Computed values

MgBaSbF (P4/nmm), at 600 K by r²SCAN+rVV10 => frequency below which heat is carried in 100 nm grains (50%) 57 cm-1, frequency below which heat is carried in 100 nm grains (90%) 205 cm-1
BiB2O4F (P32), at 300 K by r2SCAN => frequency below which heat is carried in 100 nm grains (50%) 55 cm-1, frequency below which heat is carried in 100 nm grains (90%) 478 cm-1
RbVF3 (Pm-3m), at 300 K by r²SCAN+U => frequency below which heat is carried in 100 nm grains (50%) 146 cm-1, frequency below which heat is carried in 100 nm grains (90%) 294 cm-1
Y<sub>2</sub>BaSi<sub>3</sub>O<sub>10</sub> (P2<sub>1</sub>/m), at 600 K by r2SCAN => frequency below which heat is carried in 100 nm grains (50%) 63 cm-1, frequency below which heat is carried in 100 nm grains (90%) 379 cm-1
ZrSc<sub>3</sub>O<sub>6</sub> (P2<sub>1</sub>/m), at 300 K by r2SCAN => frequency below which heat is carried in 100 nm grains (50%) 132 cm-1, frequency below which heat is carried in 100 nm grains (90%) 282 cm-1
Ca3Al2As4 (C2/c), at 300 K by r2SCAN => frequency below which heat is carried in 100 nm grains (50%) 62 cm-1, frequency below which heat is carried in 100 nm grains (90%) 177 cm-1
ZrCaN<sub>2</sub> (R-3m), at 300 K by r2SCAN => frequency below which heat is carried in 100 nm grains (50%) 167 cm-1, frequency below which heat is carried in 100 nm grains (90%) 336 cm-1
LaMg2TaN4 (Pmn21), at 600 K by r2SCAN => frequency below which heat is carried in 100 nm grains (50%) 65 cm-1, frequency below which heat is carried in 100 nm grains (90%) 262 cm-1
CoF<sub>2</sub> (cobalt(II) fluoride) (Pa-3), at 600 K by r²SCAN+U => frequency below which heat is carried in 100 nm grains (50%) 94 cm-1, frequency below which heat is carried in 100 nm grains (90%) 231 cm-1
Ca<sub>5</sub>Ge<sub>3</sub>O<sub>11</sub> (P-1), at 600 K by r2SCAN => frequency below which heat is carried in 100 nm grains (50%) 62 cm-1, frequency below which heat is carried in 100 nm grains (90%) 258 cm-1
MgBiIO<sub>6</sub> (P312), at 600 K by r2SCAN => frequency below which heat is carried in 100 nm grains (50%) 73 cm-1, frequency below which heat is carried in 100 nm grains (90%) 463 cm-1
MoW<sub>3</sub>Te<sub>6</sub>Se<sub>2</sub> (P-6m2), at 600 K by r²SCAN+rVV10 => frequency below which heat is carried in 100 nm grains (50%) 63 cm-1, frequency below which heat is carried in 100 nm grains (90%) 109 cm-1
MnSiO3 (Pbcn), at 300 K by r²SCAN+U => frequency below which heat is carried in 100 nm grains (50%) 131 cm-1, frequency below which heat is carried in 100 nm grains (90%) 500 cm-1
CrNdS<sub>3</sub> (Pnma), at 300 K by r2SCAN => frequency below which heat is carried in 100 nm grains (50%) 84 cm-1, frequency below which heat is carried in 100 nm grains (90%) 209 cm-1
LiLaTiO4 (P4/nmm), at 600 K by r2SCAN => frequency below which heat is carried in 100 nm grains (50%) 133 cm-1, frequency below which heat is carried in 100 nm grains (90%) 414 cm-1
manganese titanate-II, at 300 K by r²SCAN+U => frequency below which heat is carried in 100 nm grains (50%) 107 cm-1, frequency below which heat is carried in 100 nm grains (90%) 282 cm-1
MnInB<sub>2</sub>O<sub>6</sub> (P-1), at 300 K by r²SCAN+U => frequency below which heat is carried in 100 nm grains (50%) 110 cm-1, frequency below which heat is carried in 100 nm grains (90%) 277 cm-1
TaO<sub>2</sub>I (Cmcm), at 600 K by r²SCAN+rVV10 => frequency below which heat is carried in 100 nm grains (50%) 81 cm-1, frequency below which heat is carried in 100 nm grains (90%) 377 cm-1
TiBaTeO<sub>6</sub> (P-31c), at 600 K by r2SCAN => frequency below which heat is carried in 100 nm grains (50%) 66 cm-1, frequency below which heat is carried in 100 nm grains (90%) 254 cm-1
MoDyO<sub>4</sub>F (P2<sub>1</sub>/c), at 600 K by r2SCAN => frequency below which heat is carried in 100 nm grains (50%) 55 cm-1, frequency below which heat is carried in 100 nm grains (90%) 776 cm-1
thiogallate-type cadmium aluminum selenide, at 300 K by r²SCAN+rVV10 => frequency below which heat is carried in 100 nm grains (50%) 42 cm-1, frequency below which heat is carried in 100 nm grains (90%) 108 cm-1
InY<sub>3</sub>S<sub>6</sub> (Pnnm), at 600 K by r2SCAN => frequency below which heat is carried in 100 nm grains (50%) 68 cm-1, frequency below which heat is carried in 100 nm grains (90%) 167 cm-1
ErTlSe<sub>2</sub> (R-3m), at 600 K by r²SCAN+rVV10 => frequency below which heat is carried in 100 nm grains (50%) 52 cm-1, frequency below which heat is carried in 100 nm grains (90%) 147 cm-1
Sr2YAlS5 (Cmc21), at 600 K by r2SCAN => frequency below which heat is carried in 100 nm grains (50%) 62 cm-1, frequency below which heat is carried in 100 nm grains (90%) 208 cm-1
ZnAl<sub>2</sub>Se<sub>4</sub> (zinc aluminum selenide) (Fd-3m), at 600 K by r2SCAN => frequency below which heat is carried in 100 nm grains (50%) 62 cm-1, frequency below which heat is carried in 100 nm grains (90%) 147 cm-1
U<sub>2</sub>Ba<sub>2</sub>O<sub>7</sub> (Imma), at 300 K by r²SCAN+U => frequency below which heat is carried in 100 nm grains (50%) 83 cm-1, frequency below which heat is carried in 100 nm grains (90%) 445 cm-1
GeO (germanium monoxide) (Pmn2<sub>1</sub>), at 300 K by r²SCAN+rVV10 => frequency below which heat is carried in 100 nm grains (50%) 83 cm-1, frequency below which heat is carried in 100 nm grains (90%) 214 cm-1
RbPrSe2 (R-3m), at 300 K by r²SCAN+rVV10 => frequency below which heat is carried in 100 nm grains (50%) 58 cm-1, frequency below which heat is carried in 100 nm grains (90%) 135 cm-1
Fe2O3 (Pna21), at 600 K by r²SCAN+U => frequency below which heat is carried in 100 nm grains (50%) 68 cm-1, frequency below which heat is carried in 100 nm grains (90%) 236 cm-1
ThBaBr<sub>6</sub> (Pmma), at 300 K by r²SCAN+rVV10 => frequency below which heat is carried in 100 nm grains (50%) 30 cm-1, frequency below which heat is carried in 100 nm grains (90%) 100 cm-1
Cr<sub>3</sub>B<sub>7</sub>O<sub>13</sub>I boracite, at 300 K by r²SCAN+U => frequency below which heat is carried in 100 nm grains (50%) 79 cm-1, frequency below which heat is carried in 100 nm grains (90%) 368 cm-1
CrZnN<sub>2</sub> (Pna2<sub>1</sub>), at 600 K by r2SCAN => frequency below which heat is carried in 100 nm grains (50%) 85 cm-1, frequency below which heat is carried in 100 nm grains (90%) 212 cm-1